{"compound": "wurtzite gallium mononitride", "system": "Ga-Al pair (Ga_i–Al_Ga)", "method": "HSE06", "remark": "the host may rearrange around Al_Ga–Ga_i(+1)", "binding energy Eb (positive if bound) for (Al_Ga–Ga_i)^• from Al_Ga^× + Ga_i^• [eV]": 0.06}